Task: estimate the SevenNet-l3i5 (machine-learned potential) result for HfNi4Au in F-43m, cubic.
Answer: unit cell volume 317.5 Å³ and number of formula units Z 4

Q: What does r²SCAN give for Ti3Pt2NiSi3 in Imm2?
A: The unit cell volume (Z = 2) is 287.9 Å³.

Q: What does r²SCAN give for LaPd2Ge2 in I4/mmm, tetragonal?
A: The unit cell volume is 194.7 Å³ and the number of formula units Z is 2.

Task: estimate the r2SCAN+rVV10 result for Zn2In2Se5 in C2, monoclinic.
Answer: unit cell volume (Z = 16) 3725 Å³

Task: estimate the PBEsol result for In2N in P63mc, hexagonal.
Answer: unit cell volume 102.3 Å³, number of formula units Z 2 and volume per atom 17.05 Å³

Task: estimate the r2SCAN+rVV10 result for SnSbTe in P3m1, trigonal.
Answer: unit cell volume 190.9 Å³ and number of atoms in the cell 6

Q: What does r²SCAN give for Ta4W5 in P-3m1, trigonal?
A: The volume of the unit cell is 150.1 Å³, the number of atoms in the cell is 9 and the volume per atom is 16.68 Å³.

Task: estimate the r²SCAN result for GdZr4C5 in P4/nmm.
Answer: volume of the conventional unit cell 274.6 Å³ and number of formula units Z 2

Q: What does PBEsol give for In4BP5 in I-4m2, tetragonal?
A: The cell volume V is 443.4 Å³ and the number of formula units Z is 2.

Q: What does PBE give for rocksalt KH?
A: The volume of the conventional unit cell (8 atoms) is 184.1 Å³.

Q: What does HSEsol give for La4I2BrCl3 in Cm, monoclinic?
A: The unit-cell volume is 722.6 Å³ and the number of formula units Z is 2.

Task: estimate the r²SCAN result for InGaS2 in I4/mcm, tetragonal.
Answer: unit cell volume (16 atoms) 367.9 Å³ and volume per atom 23.00 Å³

Task: estimate the BEEF-vdW result for Zn2SnSiSbAs3 in P1, triclinic.
Answer: cell volume 209.5 Å³ and number of atoms in the cell 8

Task: estimate the r2SCAN+rVV10 result for SrTiF6 in R-3.
Answer: unit cell volume (hexagonal axes) 359.8 Å³ and number of atoms in the cell 24

Q: What does BEEF-vdW give for Sn3V3C4Ge2 in Pmm2, orthorhombic?
A: The unit cell volume is 212.1 Å³ and the number of atoms in the cell is 12.

Task: estimate the r²SCAN result for Ru2Rh in P-3m1, trigonal.
Answer: volume of the conventional unit cell 40.82 Å³ and number of formula units Z 1

Task: estimate the PET-MAD-S 1.6 (machine-learned potential) result for SrInGa in P3m1, trigonal (remark: doubtful: it relaxed to a cell whose proportions differ from the given one's by over 8%).
Answer: unit cell volume 86.02 Å³ and number of atoms in the cell 3

Task: estimate the revTPSS result for scheelite-type SrMoO4 in I41/a, tetragonal.
Answer: cell volume (24 atoms) 353.3 Å³

Task: estimate the PBEsol result for B2 VRu.
Answer: cell volume 26.21 Å³ and number of atoms in the cell 2

Task: estimate the r²SCAN result for Ba3Ru2O7 in I4/mmm.
Answer: cell volume V (Z = 2) 345.1 Å³

Task: estimate the r2SCAN+rVV10 result for Ba2AlTe4 in P21/m, monoclinic.
Answer: unit-cell volume 509.6 Å³ and number of formula units Z 2

Q: What does HSE06 give for Li5CdGeBi in R3m?
A: The cell volume V (hexagonal axes) is 423.6 Å³, the number of formula units Z is 3 and the volume per atom is 17.65 Å³.

Task: estimate the r²SCAN result for YSc2Al2N5 in C2/m.
Answer: unit cell volume (40 atoms) 436.3 Å³ and volume per atom 10.91 Å³

Task: estimate the rVV10 result for TiCr2TeS5 in Cm, monoclinic.
Answer: unit cell volume (18 atoms) 364.1 Å³ and volume per atom 20.23 Å³